Computed values

Compound & Method & Remark & Calculated Tauc gap [eV] & Refractive index at 633 nm \\
\hline
a-Si0.78Al0.22O0.582N0.872 & r2SCAN with HSE06's shift & a learned potential made the glass & 5.114 & 1.845 \\